According to SevenNet-l3i5 (machine-learned potential), GaAl2In2N4As in No. 44 has a volume of the unit cell of 293.2 Å³, a number of formula units Z of 2 and a volume per atom of 14.66 Å³.

According to r²SCAN+rVV10, Pd2La3Ge2 in No. 71 has a unit cell volume (Z = 2) of 351.7 Å³.

According to r2SCAN meta-GGA, thortveitite-type indium disilicate has a unit-cell volume of 264.7 Å³ and a number of atoms in the cell of 22.

At the r²SCAN+rVV10 level, Au2ZnBr4 in No. 46 shows a unit cell volume of 802.5 Å³ and a number of formula units Z of 4.

At the SevenNet-0 (machine-learned potential) level, nickel orthotitanate (Ni2TiO4) in No. 227 shows a volume of the conventional unit cell (56 atoms) of 596.5 Å³.

According to PET-OMAD-S (machine-learned potential), In2Se in C2/m has a volume of the unit cell of 312.9 Å³ and a number of atoms in the cell of 12.

At the DFT (PBEsol) level, PbRuO4 in P-421m shows a unit cell volume of 148.5 Å³, a number of atoms in the cell of 12 and a volume per atom of 12.38 Å³.

At the SevenNet-l3i5 (machine-learned potential) level, NiCoGeSi in No. 11 shows a unit-cell volume (8 atoms) of 102.1 Å³.